Calculated properties

Within r²SCAN+rVV10 with HSE06 band edges, Ag (111) bonded to Sr-terminated SrHfO$_{3}$ (101) is found to have an electron barrier of 3.07 eV. Within r2SCAN meta-GGA, the orthorhombic Y$_{3}$Cu$_{4}$Si$_{4}$ (001) surface (Immm) (a half-occupied layer of Y termination above 2 Cu) is found to have a work function of 3.25 eV.